## Rb₂SiS₃ in C2/m, negative charge carriers (e⁻)
r2SCAN + SOC results
Seebeck coefficient (1e+18 cm⁻³ doping, 600 K): -601 uV/K
Seebeck coefficient (1e+19 cm⁻³ doping, 600 K): -403 uV/K
Seebeck coefficient (1e+20 cm⁻³ doping, 600 K): -213 uV/K
Seebeck coefficient (1e+21 cm⁻³ doping, 600 K): -62 uV/K

## LaY₄Sb₅ in Immm
r2SCAN+rVV10 results
K0: 64 GPa

## PbPtH₂F₈ in C2/m
r2SCAN+rVV10 results
density of states effective mass for electrons: 3.5 m_0
effective density of states in the conduction band at 300 K: 1.7e+20 cm⁻³
gap to the next-higher conduction band: 0.47 eV
hole effective mass: 1.6 m_0
hole DOS effective mass: 5.4 m_0
effective density of states at the valence band edge at 300 K: 3.1e+20 cm⁻³

## chalcopyrite magnesium silicon nitride in I4̄2d
r2SCAN shifted to the HSE06 gap results
direct absorption onset at α = 1 μm⁻¹: 5.78 eV
theoretical onset energy in excess of the band gap Eg: 1.03 eV
direct absorption onset at α = 10 μm⁻¹: 5.98 eV
α_dir(589 nm): 0.00 per μm
limiting efficiency of a 0.5-micrometre-thick solar cell based on the direct absorption spectrum: 0.0 %